DFT results

According to r2SCAN, TiSnO₃ (Amm2) has a volume of the unit cell of 126.9 Å³ and a number of formula units Z of 2.
According to SevenNet-0 (machine-learned potential), IrRu₂TiO₈ (Pmmm) has a unit-cell volume (Z = 1) of 130.6 Å³.
According to RPBE, AlGaP₂ (R3m) has a volume of the conventional unit cell (hexagonal axes) of 259.1 Å³ and a number of formula units Z of 3.
According to r2SCAN0, CdBaF₄ (Cmc2₁) has a cell volume (24 atoms) of 406.6 Å³.
According to LDA, SnSe (P6₃mc) has a volume of the unit cell (Z = 4) of 214.3 Å³.
According to optB88-vdW, Li2SiO3 (Cmc21) has a volume of the conventional unit cell of 237.6 Å³, a number of formula units Z of 4 and a volume per atom of 9.900 Å³.
At the MACE-MPA-0 (machine-learned potential) level, TiSiC₂ (P6₃mc) shows a cell volume V of 94.83 Å³, a number of formula units Z of 2 and a volume per atom of 11.85 Å³.
At the HSE06 level, BeMg3S4 (P-43m) shows a unit cell volume of 162.4 Å³ and a number of formula units Z of 1.
According to PET-MAD-S 1.6 (machine-learned potential), Pb₅SrTe₆ (C2/m) has a cell volume of 851.8 Å³ and a number of atoms in the cell of 24.
According to r2SCAN+rVV10, HfSb₅Se₁₂ (P-1) has a unit cell volume of 1024 Å³, a number of atoms in the cell of 36 and a volume per atom of 28.44 Å³.
At the r2SCAN level, Ag₂LiF₆ (C2/c) shows a unit cell volume (36 atoms) of 456.5 Å³ and a volume per atom of 12.68 Å³.
At the PBEsol level, IrRh₃Mg₄ (R-3m) shows a cell volume V (hexagonal axes) of 351.7 Å³ and a number of atoms in the cell of 24.
According to r2SCAN+rVV10, VMgLiO₄ (Cmcm) has a volume of the conventional unit cell (28 atoms) of 296.5 Å³.
At the r2SCAN+SOC level, VGe₂ (I4/mmm) shows a cell volume V (6 atoms) of 86.83 Å³.
At the r2SCAN level, SnSc₂Te (R3m) shows a unit cell volume (hexagonal axes) of 314.5 Å³, a number of formula units Z of 3 and a volume per atom of 26.21 Å³.
According to LDA, TiTe (P-6m2) has a unit cell volume of 39.55 Å³ and a number of formula units Z of 1.